DFT results

tetragonal thallium monoselenide (TlSe) in I4/mcm, No. 140; self-consistent phonons (a learned potential corrected by r2SCAN+rVV10, on DFT's structure as the potential relaxed it when warm); lattice vibrational entropy at T = 600 K (SCPH, ML force field corrected to r2SCAN): 137.2 J/(mol K); SCPH phonon free energy at 600 K using a machine-learned potential corrected to r2SCAN: -271.2 meV per atom; anharmonicity score σ^A at 600 K from SCPH using an r2SCAN+rVV10-corrected MLIP: 0.407
CoTi2Se4 in C2/m, temperature: 600; self-consistent phonons (a learned potential corrected by r2SCAN, on DFT's structure as the potential relaxed it when warm); lattice vibrational entropy at T = 600 K (SCPH, ML force field corrected to r2SCAN): 354.9 J/(mol K); onset temperature of phonon stability (SCPH, ML potential corrected to r²SCAN): 0.0 K; anharmonicity measure σ^A at 600 K without zero-point motion (SCPH, r2SCAN-corrected potential): 0.35